Sc5MgRu4 (P4/mmm, No. 123)
functional: DFT-r2SCAN
absorptive part of the interband relative permittivity at 0.5 eV: 60
absorptive part of the interband relative permittivity at 0.75 eV: 30
absorptive part of the interband relative permittivity at 1 eV: 13
absorptive part of the interband relative permittivity at 1.25 eV: 9.0
absorptive part of the interband relative permittivity at 1.5 eV: 11
absorptive part of the interband relative permittivity at 2 eV: 13

FePd3Pt4 (I4/mmm)
functional: DFT-r2SCAN
magnetization M: 0.8 Bohr magnetons per atom

LaYS2F2 (P4mm)
functional: DFT-r2SCAN
highest electromechanical coupling k² in the thickness-shear mode: 0.2 %
maximum effective transverse piezoelectric coefficient e31,f: 0.21 C/m2
largest energy harvesting figure of merit e31,f²/ε: 0.33 GPa

CaSi2O5 (P-1, No. 2), interstitial Si (Si_i)
functional: DFT-HSE06
remark: further charges may be stable
E(-1/0) - E_VBM: 5.35 eV
E_CBM - E(-1/0): 1.59 eV
E(-2/-1) - E_VBM: 5.81 eV
E_CBM - E(-2/-1): 1.13 eV

ScGaAl2N4 (P4mm, No. 99), external pressure of 4 GPa
functional: mBJ
calculated smallest direct gap: 1.682 eV

BaTeF6 (P2_1/c, No. 14)
functional: DFT-r2SCAN
n(F 2p) per atom summed over filled states: 5.7
band center ε_2p − E_VBM of occupied F states: -2.91 eV

LaIr3P2 (C2/m, No. 12)
functional: DFT-r2SCAN
DOS at the Fermi level: 0.22 per eV per atom

La5GaTe8 (I-4, No. 82), valence-band holes
functional: HSE06 with spin–orbit coupling
S (600 K, doping 1e+18 cm⁻³): 643 uV/K
S (600 K, doping 1e+19 cm⁻³): 445 uV/K
S (600 K, doping 1e+20 cm⁻³): 249 uV/K
S (600 K, doping 1e+21 cm⁻³): 70 uV/K

CuAgZn6 (Pmm2)
functional: DFT-r2SCAN
Bader volume averaged over Cu sites: 13.6 Å^3
Bader volume averaged over Ag sites: 17.5 Å^3
Bader volume averaged over Zn sites: 13.5 Å^3

VRuAs (F-43m)
functional: the RPA on formation and cohesion (on r²SCAN's orbitals)
remark: from grey As
E_f (RPA): -0.39 eV/atom

BaSrZnP2 (Cmc2_1, No. 36), absolute temperature 600 K
functional: r²SCAN+rVV10
intragranular κ_lat along the a axis (grain size 100 nm): 1.0 W/(m K)
intragrain lattice thermal conductivity along b for a grain size of 100 nm: 0.54 W/(m K)
single-grain lattice thermal conductivity κl (c axis, 100 nm grain): 0.69 W/(m K)

BaBi(BF4)F6 (Pnma, No. 62)
functional: DFT-r2SCAN
Bader volume averaged over Ba sites: 23.4 Å^3
Bader volume averaged over Bi sites: 11.7 Å^3
Bader volume averaged over B sites: 1.0 Å^3
Bader volume averaged over F sites: 16.6 Å^3

Pd2As on 3C-SiC(001)
functional: DFT-r2SCAN
γ_int: 0.82 J m⁻²

NiAgZnBi2 (P1, No. 1)
functional: r²SCAN+rVV10
average volume per atom: 22 Å^3/atom

W2MoPt (P4/mmm, No. 123)
functional: TPSS
remark: doubtful: it includes the strain energy of another functional's geometry
enthalpy of formation: 0.0 eV/atom

V12Sn3P (Pmmm, No. 47)
functional: DFT-r2SCAN
Bader volume averaged over V sites: 12.4 Å^3
Bader volume averaged over Sn sites: 22.0 Å^3
Bader volume averaged over P sites: 18.2 Å^3

LaCoO3 (Imma, No. 74)
functional: WC
calculated energy gap: 0.0 eV
experiment: LaCoO3 (R-3c): band gap 0.3 eV

K2AgClF6 (P-1)
functional: DFT-r2SCAN
r2SCAN band gap before spin-orbit correction: 1.18 eV

Ca2Pd4CuAs3 (P-4m2, No. 115)
functional: DFT-r2SCAN
avg. Bader charge (Ca): 1.46 e
avg. Bader charge (Pd): -0.46 e
avg. Bader charge (Cu): 0.08 e
avg. Bader charge (As): -0.38 e

Ba2Au3SnGe4 (P-4m2)
functional: DFT-r2SCAN
enthalpy of formation: -0.5 eV/atom

Ba2MnTe2F2 (P-4m2, No. 115)
functional: DFT-r2SCAN
site-averaged Mn spin moment (incl. induced contributions): 4.86 Bohr magnetons

TlSe (I4/mmm, No. 139)
functional: G0W0@r²SCAN
inelastic lifetime τ of 2 eV electrons in the G0W0 approximation: 8.5 fs
electron IMFP at 2 eV (G0W0): 4.4 nm
electron IMFP at 5 eV (G0W0): 2.5 nm
hot-hole lifetime at 2 eV (G0W0): 3.9 fs
inelastic scattering length of holes at 2 eV in the G0W0 approximation: 2.7 nm

TlLuTe2 (R-3m, No. 166), Tl antisite on the Lu site (Tl_Lu), defect formation energy minimized over growth conditions
functional: r²SCAN+rVV10 with HSE06 band edges
remark: further charges may be stable; Its formation energy is below zero at every Fermi level, so either the crystal takes up this defect in bulk, or a competing phase that would limit it isn't listed
defect formation energy at the valence band maximum (q = -2): -0.18 eV

Ca7RhN6 (Ibam)
functional: DFT-r2SCAN
bulk-to-shear modulus ratio: 1.82
longitudinal elastic wave velocity (vl): 6.68 km/s
S-wave velocity VS: 3.76 km/s
average sound speed v_avg: 4.18 km/s
Debye temperature: 494 K
κ_min: 1.2 W/(m K)

NiCu (R-3m), (10-11) surface, 6.4 Å film
functional: DFT-r2SCAN
magnetization M: 0.4 Bohr magnetons per atom

La4CoCl5 (C2/m, No. 12)
functional: r²SCAN+rVV10
shortest La–Co bond length: 2.34 Å
shortest La–Cl bond length: 2.91 Å

cubic YP(100) covered by hexagonal V2AlC(0001)
functional: r²SCAN+rVV10
work of interfacial separation: 2.90 J m⁻²
minimum interfacial distance: 2.35 Å
contact potential difference: 0.922 eV

fcc Au(111) covered by tetragonal Ni2B(101)
functional: r²SCAN+rVV10
work of interfacial separation: 3.04 J m⁻²
minimum interfacial distance: 2.19 Å
contact potential difference: -0.317 eV

Ta2C–β-Ga2O3(001) interface
functional: DFT-r2SCAN
γ_int: 0.07 J m⁻²

trigonal La2O3(01-11) covered by orthorhombic W2C(101)
functional: r²SCAN+rVV10
minimum interfacial distance: 1.97 Å
interfacial dipole: 2.43 eV

BaY2Te4 (Pnma, No. 62), absolute temperature 600 K
functional: r²SCAN+rVV10
a-axis lattice thermal conductivity: 0.66 W/(m K)
lattice thermal conductivity along the b axis: 1.4 W/(m K)
lattice thermal conductivity along [001]: 0.78 W/(m K)

K2Sn5Cl12 (C2/m, No. 12)
functional: r²SCAN+rVV10
formation energy relative to the convex hull: 69 meV atom⁻¹
cohesive energy (E_coh): 3.24 eV/atom
theoretical density: 3.32 g/cc
formation energy per atom including spin-orbit coupling: -1.391 eV/atom